## tetragonal IrNiZnZr (I4̄m2, #119)
r²SCAN results
worst-axis ρ0λ: 50.2 ×10⁻¹⁶ Ω m²

## TaCoRh2 (P4/mmm)
r²SCAN results
worst-axis ρ0λ: 13.5 ×10⁻¹⁶ Ω m²
spin polarization of the current: -26 %

## monoclinic HfS₁₇Th₈ (C2/m, #12)
r²SCAN results
worst-axis ρ0λ: 806 ×10⁻¹⁶ Ω m²
spin polarization of the current: 10 %

## rhombohedral HfMgSc₂ (R3̄m, #166)
r²SCAN results
worst-axis ρ0λ: 430 ×10⁻¹⁶ Ω m²

## tetragonal GaTiZr (P4/nmm, #129)
r²SCAN results
worst-axis ρ0λ: 34.2 ×10⁻¹⁶ Ω m²
spin polarization of the current: 6 %

## orthorhombic IrSn₆Y₂ (Cmmm, #65)
r²SCAN results
worst-axis ρ0λ: 31.3 ×10⁻¹⁶ Ω m²

## orthorhombic AuNb₂Ta (Cmmm, #65)
r²SCAN results
worst-axis ρ0λ: 15.1 ×10⁻¹⁶ Ω m²

## monoclinic Au₂Ba₆OPt (P2₁/c, #14)
r²SCAN results
worst-axis ρ0λ: 59.3 ×10⁻¹⁶ Ω m²